First-principles data

## Co1 Fe2 Pt2 (C2/m, monoclinic)
r²SCAN results
site moments (Fe): 3.22 μB
site moments (Co): 2.01 μB
site moments (Pt): 0.37 μB

## Ti3Ag (P4/nmm), (100) surface, 7.2 Å film
r²SCAN results
mean distance to the nearest neighbour: 2.779 Å
distance between the film's outermost nuclei: 5.648 Å
shortest distance between two atoms: 2.649 Å

## Y3Ag3Bi4 (I-43d)
r2SCAN+rVV10 results
formation energy: -0.56 eV/atom

## melt-quenched amorphous La₀.₄₉Si₀.₃₉Al₀.₁₂O₁.₀₁N₀.₄₅
a learned potential results
density: 4.832 g/cm³
number density: 68.513 atoms/nm³
mean coordination of the cations: 5.522

## Ag4BeCl6 (Cc)
r2SCAN+rVV10 results
energy above hull: 23 meV/atom
cohesive energy: 3.15 eV/atom
density: 4.55 g/cm³

## Ba1 O5 Os1 (Imm2, orthorhombic)
r²SCAN results
mean electron effective mass: 3.90 m_e

## Ag2CdZn3Ga2S8 (P1), F on S's site, site 1a at 0.85 0.82 0.74
HSE results
transition level above valence band (+1/-1): 2.19 eV
transition level below conduction band (+1/-1): 0.47 eV

## As2 Na1 O7 Y1 (C2, monoclinic), -1% uniaxial strain parallel to [100]
GGA-PBEsol results
remark: without LO-TO splitting
highest zone-center phonon frequency: 883 cm-1